Computed values

Within PBEsol, tetragonal tin silicide Sn3Si (space group No. 115) is found to have a unit-cell volume of 122.9 Å³ and a number of formula units Z of 1.

Within r²SCAN, triclinic hafnium titanium oxide Hf7TiO16 (space group No. 1) is found to have a conventional cell volume of 263.8 Å³ and a number of formula units Z of 1.

Within r2SCAN+U, monoclinic mercury nickel fluoride HgNiF5 (space group No. 12) is found to have a unit cell volume (14 atoms) of 171.9 Å³.

Within SevenNet-0 (machine-learned potential), zinc-blende GaP (space group F-43m) is found to have a unit-cell volume of 167.1 Å³ and a number of formula units Z of 4.

Within HSE06, TiPdNiSn (space group F-43m) is found to have a volume of the unit cell (16 atoms) of 244.0 Å³.

monoclinic cadmium arsenide CdAs4 (space group No. 14) was studied in PBEsol, where its unit cell volume (Z = 2) equals 239.3 Å³.

Within PBEsol, cubic ZnSnF6 (zinc hexafluorostannate) (space group No. 225) is found to have a unit cell volume of 506.6 Å³, a number of formula units Z of 4 and a volume per atom of 15.83 Å³.

Within vdW-DF-cx, orthorhombic tin lead germanide SnPbGe4 (space group No. 44) is found to have a unit-cell volume of 342.4 Å³ and a number of atoms in the cell of 12.

YAuAgGa (space group Imm2) was studied in PBEsol, where its unit cell volume equals 152.2 Å³ and its number of atoms in the cell equals 8.

monoclinic Hf4 S5 Se2 Te1 (space group No. 8) was studied in PET-OMat-S (machine-learned potential), where its unit cell volume equals 603.7 Å³ and its number of formula units Z equals 2.

Within r²SCAN, tetragonal Sc3MgIr2 intermetallic (space group No. 123) is found to have a unit cell volume of 116.3 Å³ and a number of formula units Z of 1.

Within PBEsol, YScC3N6 (space group Cm) is found to have a conventional cell volume of 255.4 Å³ and a number of formula units Z of 2.

inverse Heusler Fe2CoSi was studied in r²SCAN, where its unit cell volume (Z = 4) equals 172.4 Å³.

monoclinic lanthanum yttrium lutetium nitride LaY2Lu3N6 (space group No. 12) was studied in PBEsol, where its volume of the conventional unit cell (Z = 2) equals 343.4 Å³.

CsSrF3 (space group R-3c) was studied in r²SCAN, where its cell volume (hexagonal axes, Z = 6) equals 643.5 Å³.

Within HSE06, hexagonal scandium aluminum nitride Sc2AlN (space group No. 194) is found to have a unit-cell volume (8 atoms) of 128.5 Å³.

tetragonal Np2Pt2In intermetallic (space group No. 127) was studied in PBEsol (remark: not the ground state), where its conventional cell volume equals 212.7 Å³ and its number of formula units Z equals 2.

rhombohedral strontium tin oxide SrSnO2 (space group No. 160) was studied in r²SCAN, where its cell volume (hexagonal axes) equals 224.1 Å³ and its number of formula units Z equals 3.

Within SevenNet-0 (machine-learned potential), rhombohedral YCrO3 (yttrium chromite) (space group No. 161) is found to have a unit cell volume (hexagonal axes, 30 atoms) of 347.7 Å³.

Within r²SCAN, hexagonal Ge1 La2 Pd2 Sb1 (space group No. 187) is found to have a cell volume of 147.2 Å³ and a number of formula units Z of 1.

monoclinic Mn(SCN)2 (manganese(II) thiocyanate) (space group No. 12) was studied in r2SCAN+rVV10, where its unit cell volume equals 243.6 Å³ and its number of formula units Z equals 2.

Within PBEsol+D3(BJ), trigonal Ga2 Se1 Te1 (space group No. 156) is found to have a unit cell volume of 204.4 Å³, a number of formula units Z of 2 and a volume per atom of 25.55 Å³.

AgCuHgSnSe4 (space group I-4) was studied in r²SCAN, where its unit cell volume (16 atoms) equals 421.6 Å³.

Within r²SCAN, monoclinic gallium tantalum oxide Ga2TaO3 (space group No. 14) is found to have a cell volume of 330.7 Å³ and a number of formula units Z of 4.

Within GFN1-xTB (tight binding), trigonal Ge5 Si1 (space group No. 156) is found to have a cell volume (6 atoms) of 143.6 Å³ and a volume per atom of 23.94 Å³.

tetragonal Ni3Fe intermetallic (space group No. 139) was studied in PBE, where its unit cell volume (Z = 2) equals 88.76 Å³.

Within PBEsol+D3, tetragonal Cl1 I1 La2 O2 (space group No. 99) (remark: doubtful: it relaxed to a cell whose proportions differ from the given one's by over 8%) is found to have a unit cell volume of 129.1 Å³ and a number of atoms in the cell of 6.

Within r²SCAN, Tb2BiO2 (space group I4/mmm) is found to have a unit-cell volume of 203.7 Å³ and a number of formula units Z of 2.

Within r2SCAN0, Tl6SeI4 (space group P4/mnc) is found to have a volume of the conventional unit cell (Z = 2) of 863.7 Å³ and a volume per atom of 39.26 Å³.

tetragonal sodium bismuth molybdenum oxide NaBiMo2O8 (space group No. 82) was studied in r²SCAN, where its unit cell volume (Z = 2) equals 316.6 Å³ and its volume per atom equals 13.19 Å³.

Within r²SCAN, tetragonal Ca1 Mg2 N1 Sb1 (space group No. 123) is found to have a conventional cell volume of 92.95 Å³ and a number of atoms in the cell of 5.

Within r2SCAN+D3(BJ), tetragonal aluminum gallium nitride AlGaN2 (space group No. 115) is found to have a unit-cell volume of 86.36 Å³ and a number of formula units Z of 2.